Simulation summary

Formula, Space group, Method, Result
tetragonal LaB3N, I4/mmm, r2SCAN, unit cell volume (20 atoms) 239.0 Å³
monoclinic copper diphosphide (CuP2), P2_1/c, PBEsol, conventional cell volume (12 atoms) 187.1 Å³; volume per atom 15.59 Å³
TiV3O8, Immm, PBEsol, unit-cell volume (24 atoms) 235.9 Å³; volume per atom 9.830 Å³
tetragonal Co4Be3Ga2, P4/mmm, r2SCAN, unit cell volume 185.6 Å³; number of atoms in the cell 18
CaCu2S2, P-3m1, r2SCANh, conventional cell volume (5 atoms) 85.90 Å³
Zr2TiV6Mn3, Immm, HSE06, volume of the unit cell (Z = 2) 337.0 Å³
rhombohedral CoC34O4, R-3m, r2SCAN+rVV10, cell volume (hexagonal axes) 2682 Å³; number of atoms in the cell 234; volume per atom 11.46 Å³
hexagonal TiWAl, P6_3/mmc, r2SCAN, cell volume V 93.18 Å³; number of atoms in the cell 6
tetragonal IrPtCoAl3, P4mm, PBEsol, volume of the unit cell (6 atoms) 78.22 Å³; volume per atom 13.04 Å³
rhombohedral SiSn, R3m, r2SCAN+rVV10, unit-cell volume (hexagonal axes) 810.9 Å³; number of formula units Z 15
NaCl-type tin monosulfide, -, r2SCAN, unit cell volume (Z = 4) 196.1 Å³
tetragonal MoMn7Sb4, P4mm, r2SCAN, volume of the unit cell 223.0 Å³; number of formula units Z 1; volume per atom 18.58 Å³
orthorhombic GaB2As2P, Amm2, rVV10, unit cell volume (Z = 4) 495.7 Å³; volume per atom 20.65 Å³
Sr3PBr3, Pm-3m, PET-OMAD-S+D3(BJ) (machine-learned potential), cell volume V (Z = 1) 220.8 Å³
Sc4InSnC2, P-6m2, HSE12s, cell volume 146.9 Å³; number of atoms in the cell 8
orthorhombic LaPd6Cu6, Immm, r2SCAN, unit-cell volume (26 atoms) 379.3 Å³; volume per atom 14.59 Å³
HfSnGe4Si2O16, C2/m, PBEsol, unit cell volume 466.1 Å³; number of atoms in the cell 48
Bi2TaSbO8, Immm, MACE-MPA-0 (machine-learned potential), unit cell volume 352.2 Å³; number of formula units Z 2
monoclinic SnWO5, Pm, PET-OMAD-S+D3(BJ) (machine-learned potential), cell volume V (Z = 1) 93.06 Å³
RhPtAgAl, F-43m, HSE06, unit cell volume 240.7 Å³; number of atoms in the cell 16
orthorhombic hafnium silicate (HfSiO4), Cmmm, AM05, cell volume (12 atoms) 121.8 Å³
monoclinic Cu4MnTe2Se2, C2, r2SCAN, unit cell volume 383.8 Å³; number of formula units Z 2
monoclinic AgBiSeS, P2/m, PET-OMat-S (machine-learned potential), unit cell volume (Z = 2) 192.2 Å³
monoclinic Fe2Pd5, C2/c, r2SCAN, conventional cell volume (Z = 4) 402.9 Å³; volume per atom 14.39 Å³
Cs2ZnTe, Fm-3m, r2SCAN+rVV10, cell volume (Z = 4) 694.7 Å³; volume per atom 43.42 Å³
tetragonal Sr2RhPt3Ga4, P-4m2, r2SCAN, cell volume 194.5 Å³; number of formula units Z 1
triclinic C24H23NO5S, P1, r2SCAN+rVV10, conventional cell volume (Z = 1) 521.1 Å³; volume per atom 9.650 Å³
cubic palladium monosilicide (PdSi), P2_13, MACE-MPA-0 (machine-learned potential), unit cell volume (Z = 4) 113.2 Å³; volume per atom 14.15 Å³
hexagonal TiPdAl, P-62m, MACE-MPA-0 (machine-learned potential), volume of the conventional unit cell (9 atoms) 142.2 Å³
orthorhombic Y6Ag5Ga, Cmmm, r2SCAN, volume of the unit cell (Z = 2) 568.8 Å³; volume per atom 23.70 Å³
orthorhombic selenium dioxide (SeO2), P2_12_12_1, r2SCAN+rVV10, volume of the conventional unit cell (12 atoms) 173.0 Å³
triclinic Rb4Pb2Hf3O7, P-1, r2SCAN+rVV10, volume of the unit cell (Z = 4) 1579 Å³; volume per atom 24.67 Å³